Mn5GeSi2 [Amm2], interstitial S by r2SCAN => single-atom sulfur binding energy in the host 0.19 eV, V(host + one S atom) − V(host) 13.0 Å^3, total magnetic moment of the cell with one extra S atom relative to the pristine cell 0.07 μ_B